DFT results

With r2SCAN meta-GGA, we obtain for B$_{2}$CuO$_{5}$Ra in #5 a lattice parameter a of 6.532 Å, a lattice parameter b of 9.221 Å and a c-axis length of 4.186 Å.

With r2SCAN meta-GGA, we obtain for Ca$_{3}$CuIrO$_{6}$ in #15 a high-frequency edge of the phonon DOS of 662 1/cm, a first moment of the normalized phonon density of states of 311 1/cm, a T$_{D}$ derived from the average phonon frequency of 597 K, a max. phononic bandgap width of 12 1/cm, a zero-point energy (ZPE) of 57.9 meV atom⁻¹ and an isochoric specific heat capacity (298 K) of 0.472 kJ/(kg K).

Calculations on BGe$_{2}$Ir$_{3}$Sc$_{3}$ in #189 with r2SCAN meta-GGA yield a mean Bader basin volume V$_{Bader}$ of Sc of 9.8 Å3, a mean Bader basin volume V$_{Bader}$ of Ir of 20.3 Å3, a mean Bader basin volume V$_{Bader}$ of Ge of 18.6 Å3 and a mean Bader basin volume V$_{Bader}$ of B of 8.2 Å3.

Calculations on the c-BN(110)/1L-ZrS$_{2}$ interface with r2SCAN+rVV10 (remark: an idealized interface; this method failed its lab check) yield an inverse interfacial capacitance density at fixed ionic positions of 11.1 m²/F and a ΔEOT in the optical (ion-clamped) limit of 3.8 Å.

With r2SCAN+rVV10, we obtain for La7HgBr12 in R-3 a largest local spin moment inside an integration sphere of 0.51 μB.

With r2SCAN+rVV10 with HSE06 band edges, we obtain for a tellurium monovacancy in SbScTe$_{3}$ in #62 (Wyck. 4c, x/a = 0.29, y/b = 0.25, z/c = 0.21) (remark: further charges may be stable) a FWHM at 300 K of the luminescence from electron capture by a centre of charge 0 of 0.26 eV.

Calculations on TaW3 in P4/mmm with r2SCAN meta-GGA yield a shear modulus of 131 GPa, a Young's modulus of 342 GPa, a Poisson's ratio σ of 0.30, a density of 18.6 g/cm^3, an incompressibility K of 292 GPa and a universal elastic anisotropy index of 0.09.

Calculations on AlPd$_{23}$Sn$_{8}$ in #123 with DFT (PBEsol) yield a calculated energy gap between occupied and unoccupied states of 0.000 eV.